- I-42d MgGeAs2(110) on P-4m2 AlGaAs2(100) [zincblende (110)]: r²SCAN+rVV10 with dielectric-dependent hybrid r²SCAN band edges (remark: not checked against measurements) valence band lineup (MgGeAs2 measured from AlGaAs2) -0.06 eV, conduction band lineup (MgGeAs2 measured from AlGaAs2) -0.23 eV
- HfO2(001) [Pbca]/SiO2(001) [P41212] junction: r²SCAN+rVV10 with HSE06 band edges valence band lineup (HfO2 measured from SiO2) 0.24 eV, conduction band lineup (HfO2 measured from SiO2) -1.30 eV
- cubic NaBr(100)/monoclinic Ba2ZnO3(001) junction: r²SCAN+rVV10 with HSE06 band edges valence band lineup (NaBr measured from Ba2ZnO3) -0.671 eV, conduction band lineup (NaBr measured from Ba2ZnO3) 0.198 eV
- chalcopyrite AgAlTe2(110)/hexagonal MoSe2(0001) junction: r²SCAN+rVV10 with HSE06 band edges valence band lineup (AgAlTe2 measured from MoSe2) -0.152 eV, conduction band lineup (AgAlTe2 measured from MoSe2) 0.409 eV
- cubic ZnTe(110)/tetragonal CdZnTe2(112) [zincblende (110)] junction: r²SCAN+rVV10 with HSE06 band edges (remark: not checked against measurements) valence band lineup (ZnTe measured from CdZnTe2) 0.00 eV, conduction band lineup (ZnTe measured from CdZnTe2) 0.51 eV
- I4/mmm Ba2HfS4(001) on R-3m KPrS2(0001): r²SCAN+rVV10 with HSE06 band edges (remark: 4f levels left out) valence band lineup (Ba2HfS4 measured from KPrS2) -1.44 eV, conduction band lineup (Ba2HfS4 measured from KPrS2) -2.89 eV
- SiC(110) [F-43m]/corundum-type Cr2O3(01-12) junction: r²SCAN+rVV10 with HSE06 band edges valence band lineup (SiC measured from Cr2O3) 1.79 eV, conduction band lineup (SiC measured from Cr2O3) -0.53 eV
- P4/nmm CaHCl(001) on Fm-3m MnO(100): r²SCAN+rVV10 with HSE06 band edges valence band lineup (CaHCl measured from MnO) -2.33 eV, conduction band lineup (CaHCl measured from MnO) -0.41 eV
- Pnnm FeP2(101) on Fdd2 Au2O3(110): r²SCAN+rVV10 with HSE06 band edges valence band lineup (FeP2 measured from Au2O3) 0.38 eV, conduction band lineup (FeP2 measured from Au2O3) -0.50 eV
- Fm-3m CaO(100) on P4/nmm PbBrF(001): r²SCAN+rVV10 with HSE06 band edges valence band lineup (CaO measured from PbBrF) 2.42 eV
- tetragonal PbClF(001)/hexagonal Li3P(10-11) junction: r²SCAN+rVV10 with HSE06 band edges valence band lineup (PbClF measured from Li3P) -2.83 eV, conduction band lineup (PbClF measured from Li3P) 0.170 eV
- Fm-3m BaTe(100) on Pnma LaYO3(100): r²SCAN+rVV10 with HSE06 band edges valence band lineup (BaTe measured from LaYO3) 1.82 eV, conduction band lineup (BaTe measured from LaYO3) -2.50 eV